First-principles data

As2 La2 Rh5 [P4/mmm] was studied in r2SCAN meta-GGA, where its distance to the convex hull equals 55 meV atom⁻¹, its cohesive energy (E_coh) equals 5.37 eV per atom, its DOS at E_F equals 0.30 per eV per atom, its bare Sommerfeld coefficient equals 6.48 mJ/(mol K²) and its density equals 9.47 g cm⁻³.

Within r2SCAN meta-GGA, PdAuS2 [R-3m] is found to have a distance to the convex hull of 93 meV atom⁻¹, a cohesive energy (E_coh) of 3.56 eV per atom, a DOS at E_F of 0.56 per eV per atom, a bare Sommerfeld coefficient of 5.28 mJ/(mol K²), a density of 7.59 g cm⁻³ and a formation energy E_f calculated with spin–orbit coupling (SOC) of -0.198 eV per atom.

Hf3 Pd1 [Cmcm] was studied in r2SCAN meta-GGA, where its distance to the convex hull equals 59 meV atom⁻¹, its cohesive energy (E_coh) equals 6.12 eV per atom, its DOS at E_F equals 0.91 per eV per atom, its bare Sommerfeld coefficient equals 8.60 mJ/(mol K²), its density equals 13.02 g cm⁻³ and its formation energy E_f calculated with spin–orbit coupling (SOC) equals -0.328 eV per atom.

Within r2SCAN meta-GGA, P2 S1 Sc3 [Immm] is found to have a distance to the convex hull of 0.0 meV atom⁻¹, a cohesive energy (E_coh) of 5.53 eV per atom, a DOS at E_F of 0.27 per eV per atom, a bare Sommerfeld coefficient of 3.78 mJ/(mol K²) and a density of 3.44 g cm⁻³.

Within PET-MAD, harmonic, at constant volume, on a structure that the potential relaxed and DFT didn't, B4 Mo4 Rh1 [C2/m] is found to have a MLIP harmonic C_V(298 K) of 174.6 J/(mol K).

Mg1 Pt3 Zn2 [P4/mmm] was studied in r2SCAN meta-GGA, where its distance to the convex hull equals 6 meV atom⁻¹, its cohesive energy (E_coh) equals 4.34 eV per atom, its DOS at E_F equals 0.20 per eV per atom, its bare Sommerfeld coefficient equals 2.82 mJ/(mol K²), its density equals 14.06 g cm⁻³ and its formation energy E_f calculated with spin–orbit coupling (SOC) equals -0.692 eV per atom.

Ca3Cu11 [Immm] was studied in r2SCAN meta-GGA, where its distance to the convex hull equals 61 meV atom⁻¹, its cohesive energy (E_coh) equals 3.56 eV per atom, its DOS at E_F equals 0.36 per eV per atom, its bare Sommerfeld coefficient equals 11.8 mJ/(mol K²) and its density equals 5.91 g cm⁻³.

Fe3 Si2 Sr1 [P6_3/mmc] was studied in r2SCAN meta-GGA, where its distance to the convex hull equals 22 meV atom⁻¹, its cohesive energy (E_coh) equals 4.49 eV per atom, its DOS at E_F equals 0.46 per eV per atom, its bare Sommerfeld coefficient equals 6.54 mJ/(mol K²) and its density equals 5.12 g cm⁻³.

KMoBr6 [R-3m] (on the lattice of RbMoBr6) was studied in PBEsol+DMFT, where its Sommerfeld coefficient equals 54.352 mJ/(mol K²).

In1 Mn1 Te3 Zr1 [Cmcm] was studied in r2SCAN+rVV10, where its distance to the convex hull equals 58 meV atom⁻¹, its cohesive energy (E_coh) equals 3.93 eV per atom, its DOS at E_F equals 0.39 per eV per atom, its bare Sommerfeld coefficient equals 5.52 mJ/(mol K²), its density equals 6.37 g cm⁻³ and its formation energy E_f calculated with spin–orbit coupling (SOC) equals -0.658 eV per atom.

Within PBEsol+DMFT, the CsCl-type ZrCo(110) surface (thickness t = 6.7 Å) (remark: not the ground state) is found to have a Sommerfeld coefficient of 5.152 mJ/(mol K²).

Within r2SCAN+rVV10, non-crystalline Ge–Te–Se (50 at.% Ge, 19 at.% Te and 31 at.% Se) (remark: a learned potential made the glass) is found to have a S_vib(300 K) of 5.08 k_B per atom and a zero-point vibrational energy of 24.1 meV atom⁻¹.